TiSc2N3 [Immm, No. 71], double counting: following, bands: r2scan, kelvin: 600, wavelength: 633; r2SCAN+DMFT at 600 K with no U on the anions, paramagnetic, from the conductivity under 0.5 eV; DMFT plasma frequency from the optical conductivity below 0.5 eV 5.01 eV